Calculated properties

With DFT (r2SCAN), we obtain for Pd8In2As [P4/mmm] a unit-cell volume of 177.0 Å³, a number of formula units Z of 1 and a volume per atom of 16.09 Å³.
Calculations on GaInTe₃ [Cmc2₁, #36] with rVV10 yield a cell volume V (20 atoms) of 669.4 Å³ and a volume per atom of 33.47 Å³.
With HSEsol, we obtain for Ba3WO6 [Fm-3m] a volume of the unit cell (40 atoms) of 672.0 Å³.
Calculations on rutile zinc fluoride with r²SCAN+rVV10 yield a cell volume V (6 atoms) of 68.40 Å³.
With DFT (PBEsol), we obtain for GaScSi₂O₇ [C2, #5] a volume of the unit cell (Z = 2) of 239.4 Å³.
With optB88-vdW, we obtain for ZrRuNiIn [F-43m] a volume of the unit cell (16 atoms) of 264.5 Å³ and a volume per atom of 16.53 Å³.
Calculations on karrooite (MgTi2O5) [Cmcm] with SevenNet-0+D3(BJ) (machine-learned potential) yield a cell volume of 366.7 Å³ and a number of formula units Z of 4.
With DFT (r2SCAN), we obtain for Na₅Cm₄Si₄O₁₆F [I4̄, #82] a volume of the conventional unit cell (60 atoms) of 771.0 Å³.
Calculations on PtHf₄N₂ [Cmcm, #63] with DFT (r2SCAN) yield a cell volume (Z = 4) of 424.8 Å³.
With Tersoff (force field), we obtain for GeSi₅ [Imm2, #44] a cell volume V of 245.2 Å³ and a number of atoms in the cell of 12.
Calculations on TaVC2 [P-6m2] with DFT (PBE) yield a volume of the conventional unit cell (4 atoms) of 48.29 Å³.
Calculations on Sc2InAlN4 [P4mm] with DFT (PBEsol) yield a volume of the conventional unit cell of 87.50 Å³ and a number of formula units Z of 1.
Calculations on BiY₂O₂ [I4/mmm, #139] with rMS-RPBEl yield a conventional cell volume of 205.5 Å³, a number of atoms in the cell of 10 and a volume per atom of 20.55 Å³.
Calculations on InCr₂C [R3m, #160] with rMS-RPBEl yield a unit cell volume (hexagonal axes, 12 atoms) of 148.6 Å³.
With r²SCAN+rVV10, we obtain for NaRhTe2 [P-3m1] a unit cell volume of 98.80 Å³ and a number of formula units Z of 1.
With DFT (r2SCAN), we obtain for VCuRb₂O₄ [Pnma, #62] a unit-cell volume of 589.4 Å³, a number of formula units Z of 4 and a volume per atom of 18.42 Å³.
With DFT (r2SCAN), we obtain for SnCu₇ [Fm3̄m, #225] a unit cell volume (Z = 4) of 408.6 Å³ and a volume per atom of 12.77 Å³.
With hybrid DFT (HSE06), we obtain for IrInAg₂O₄ [P3̄1m, #162] a volume of the unit cell (Z = 3) of 334.6 Å³.
With DFT (r2SCAN), we obtain for Cr₂Sc₂C₃ [C2/m, #12] a unit cell volume of 164.2 Å³ and a number of formula units Z of 2.
Calculations on chromium(II) chloride [Pnnm, #58] with DFT (r2SCAN) yield a unit cell volume (6 atoms) of 139.9 Å³ and a volume per atom of 23.31 Å³.
With DFT (r2SCAN), we obtain for cubic perovskite BaRuO3 [Pm-3m] (remark: doubtful) a volume of the conventional unit cell (5 atoms) of 65.19 Å³.
Calculations on BiLi₃Se₄ [I4̄2m, #121] with DFT (PBEsol) yield a unit cell volume of 409.2 Å³ and a number of formula units Z of 2.
With PET-OMat-S (machine-learned potential), we obtain for PtTi₆Te₂ [P6̄2m, #189] a unit cell volume of 164.6 Å³, a number of formula units Z of 1 and a volume per atom of 18.29 Å³.
Calculations on Nb₂SrBaO₆ [P4/mmm, #123] with DFT (PBE) yield a volume of the conventional unit cell of 139.0 Å³, a number of formula units Z of 1 and a volume per atom of 13.90 Å³.